First-principles data

Task: estimate the r²SCAN+rVV10 result for FrTl3Br4 (Cmmm).
Answer: effective mass of holes in the a direction 1.0 m₀, hole eff. mass (c direction) 1.3 m₀ and b-axis hole mass m_h,b 1.6 m₀

Q: What does r²SCAN+rVV10 give for Cs3Dy2YTe6 (C2/m)?
A: The b-axis hole mass m_h,b is 0.38 m₀, the effective mass of holes in the a direction is 0.38 m₀ and the hole effective mass perpendicular to the ab plane is 2.7 m₀.

Q: What does r²SCAN+rVV10 give for ordered Sb2Se1.5S1.5 (Pmc21, no. 26)?
A: The b-axis hole mass m_h,b is 0.76 m₀, the effective mass of holes in the a direction is 1.2 m₀ and the hole eff. mass (c direction) is 4.4 m₀.

Q: What does r²SCAN+U give for CaNiSi4O10 (P2)?
A: The m_h at 5° to [100] is 7.8 m₀ and the hole effective mass m_h* at 5° from the (001) normal is 9.6 m₀.

Task: estimate the DFT (r2SCAN) result for Sr2GdNbO6 (P21/c, no. 14).
Answer: m_h* (2° from c) 3.2 m₀, b-axis hole mass m_h,b 3.7 m₀ and hole effective mass m_h* at 2° from the (100) normal 4.3 m₀

Q: What does r²SCAN+rVV10 give for Rb2ScGaBr6 (R-3, no. 148)?
A: The m_h* (ab plane) is 0.99 m₀ and the hole eff. mass (c direction) is 1.1 m₀.

Q: What does r²SCAN+rVV10 give for ZrW2O8 (C2/m, no. 12)?
A: The hole effective mass along a direction 5° from [101] is 1.6 m₀, the hole effective mass along a direction 26° from [10−1] is 2.7 m₀ and the b-axis hole mass m_h,b is 3.7 m₀.

Q: What does r²SCAN+rVV10 give for ordered K1.5Na0.5NpTe3 (C2/m, no. 12)?
A: The m_h at 15° to [100] is 7.6 m₀, the b-axis hole mass m_h,b is 12 m₀ and the hole effective mass m_h* at 15° from the (001) normal is 18 m₀.

Task: estimate the DFT (r2SCAN) result for Li2LaPuO2Se2 (P4mm).
Answer: m_h* (ab plane) 10 m₀

Task: estimate the r²SCAN+U result for Sr2Cr(CO3)F5 (P21/c, no. 14).
Answer: hole effective mass along a direction 20° from [101] 26 m₀

Task: estimate the r²SCAN+rVV10 result for C15H16O5 (P-1, no. 2).
Answer: hole effective mass along a direction 17° from [01−1] 9.5 m₀ and hole effective mass along a direction 11° from [111] 28 m₀

Task: estimate the DFT (r2SCAN) result for Zr2O3 (Pnma, no. 62).
Answer: b-axis hole mass m_h,b 0.60 m₀, effective mass of holes in the a direction 1.2 m₀ and hole eff. mass (c direction) 3.6 m₀

Q: What does DFT (r2SCAN) give for alpha-MgAgSb?
A: The m_h* (ab plane) is 0.28 m₀ and the hole eff. mass (c direction) is 0.24 m₀.

Q: What does r²SCAN+rVV10 give for Nb2O5 (P21/m, no. 11)?
A: The hole effective mass m_h* at 23° from the (100) normal is 2.9 m₀, the b-axis hole mass m_h,b is 3.3 m₀ and the m_h* (23° from c) is 5.0 m₀.

Q: What does r²SCAN+rVV10 give for CH8BLiN2O (C2/c, no. 15)?
A: The b-axis hole mass m_h,b is 9.4 m₀, the hole effective mass along a direction 2° from [101] is 14 m₀ and the hole effective mass along a direction 8° from [10−1] is 27 m₀.

Q: What does DFT (r2SCAN) give for K3InV2O8 (P-3m1)?
A: The m_h* (ab plane) is 3.0 m₀ and the hole eff. mass (c direction) is 3.6 m₀.